DFT results

Task: estimate the r2SCAN+SOC result for Hf2N (dihafnium nitride) in I41/amd.
Answer: unit cell volume 186.0 Å³ and number of formula units Z 4